* PtSiS₃ [C2/m, monoclinic]: rev-vdW-DF2 lowest photon energy hν with α ≥ 10 μm⁻¹ 2.266 eV, R(589 nm) 31.77 %, n at 589 nm 3.559, absorption index k at 589 nm 0.280, n at 193 nm 2.163, absorption index k at 193 nm 1.940
* CsCuC2 [P4/mmm], on the lattice of RbCuC2: HSE06 hybrid DFT lowest photon energy hν with α ≥ 10 μm⁻¹ 3.566 eV, R(589 nm) 9.656 %, n at 589 nm 1.902, absorption index k at 589 nm 0.000, n at 193 nm 1.411, absorption index k at 193 nm 0.303
* HfOI₂ [R3m, rhombohedral], at 0.5 gigapascals: HSE06+D3 lowest photon energy hν with α ≥ 10 μm⁻¹ 3.522 eV, R(589 nm) 22.64 %, n at 589 nm 2.807, absorption index k at 589 nm 0.145, n at 193 nm 2.219, absorption index k at 193 nm 1.442
* BaSrCuSb [F-43m, cubic]: GGA-PBEsol lowest photon energy hν with α ≥ 10 μm⁻¹ 0.562 eV, R(589 nm) 49.48 %, n at 589 nm 3.576, absorption index k at 589 nm 2.716, n at 193 nm 0.753, absorption index k at 193 nm 1.585
* Zn3InAlSe6 [R3], +1.5% biaxial strain in the (0001) plane: GGA-PBEsol lowest photon energy hν with α ≥ 10 μm⁻¹ 2.719 eV, R(589 nm) 26.50 %, n at 589 nm 3.107, absorption index k at 589 nm 0.205, n at 193 nm 1.963, absorption index k at 193 nm 2.300
* BaPb₂Te₃ [P-3m1, trigonal], under biaxial strain of -0.5% in the (0001) plane: HSE06 hybrid DFT lowest photon energy hν with α ≥ 10 μm⁻¹ 2.417 eV, R(589 nm) 37.58 %, n at 589 nm 4.166, absorption index k at 589 nm 0.080, n at 193 nm 0.922, absorption index k at 193 nm 1.375